Computed values

At the r2SCAN+U level, copper(I) chromite (space group R3̄m) (at 300 K) shows a frequency below which heat is carried (50%) of 112 cm-1 and a frequency below which heat is carried (90%) of 255 cm-1.
At the HSE06 with spin–orbit coupling level, conduction electrons in platinum disulphide (space group R3̄m) shows a highest power factor over relaxation time (300 K) of 32 ×10¹⁰ W/(m K² s), a highest power factor over relaxation time (600 K) of 91 ×10¹⁰ W/(m K² s) and a highest power factor over relaxation time (900 K) of 150 ×10¹⁰ W/(m K² s).
At the HSE06 level, PbTlI₂Br (space group Cmcm) shows a calculated band gap of 3.0 eV.
At the HSE06 level, AlGaBaLiNaO₂N₂ (space group P2/m) shows a calculated least direct gap of 3.65 eV.
According to r2SCAN, MoV₆Ge (space group Cmmm) has a mean interband ε2 from 800 to 2500 nm of 55.
At the r2SCAN with spin–orbit coupling level, Ga₂K₂As₂O₇ (space group Imm2) shows a valence spin splitting of 1 meV, a conduction spin splitting of 3 meV and a conduction spin splitting coefficient α of 0.09 eV Å.
At the r2SCAN with the coupling to phonons level, Ge2Mo2N5 (space group P63/mmc) shows a Sommerfeld coefficient γ in r2SCAN of 3.56 mJ/(mol K²).
According to PBEsol, the BiScCa₂O₆ (010) surface (space group P2₁/c) (5.8 Å film) has a surface ionization energy of 5.8 eV.
According to HSE06, on the structure from r2SCAN+U, of the electrons alone, at long wavelengths, InGd₃O₆ (space group Ia3̄) has a birefringence of 0.000.
According to r2SCAN, SrSi₂O₅ (space group Cmce) has a thermal pressure at 300 K (a) of 4.0 MPa/K, a thermal pressure at 300 K (b) of 3.1 MPa/K and a thermal pressure at 300 K (c) of 3.5 MPa/K.
At the r2SCAN level, CuSc₃N (space group Cmcm) shows a magnetic moment of 0.3 μB/atom.
According to r2SCAN+rVV10, C₁₀H₁₆Cl₂Si₂ (space group P2₁/c) has an electron mass (at 24° from [101]) of 11 m_e, an electron mass (along b) of 12 m_e and an electron mass (at 11° from [10−1]) of 42 m_e.